Calculated properties

Zn2P2S7 (C2) / r2SCAN / conduction-band Fröhlich electron–phonon coupling constant: 1.39 / electron polaron stabilization energy: 48 meV / electron-polaron mass m_pol: 1.2 m₀ / hole Fröhlich parameter α_h: 1.97 / hole polaron stabilization energy: 69 meV / h⁺ polaron eff. mass: 2.6 m₀
MgPt(BO3)2 (R-3) / r2SCAN / conduction-band Fröhlich electron–phonon coupling constant: 2.39 / electron polaron stabilization energy: 208 meV / hole Fröhlich parameter α_h: 2.05 / hole polaron stabilization energy: 184 meV / h⁺ polaron eff. mass: 3.8 m₀ / average longitudinal optical (LO) phonon energy: 86 meV
Na2Pd3O4 (Immm) / r2SCAN / conduction-band Fröhlich electron–phonon coupling constant: 1.46 / electron polaron stabilization energy: 64 meV / electron-polaron mass m_pol: 2.8 m₀ / average longitudinal optical (LO) phonon energy: 44 meV
lanthanum scandium oxide La3ScO6 (Cmc21) / r2SCAN / conduction-band Fröhlich electron–phonon coupling constant: 3.07 / electron polaron stabilization energy: 198 meV / hole Fröhlich parameter α_h: 5.56 / average longitudinal optical (LO) phonon energy: 62 meV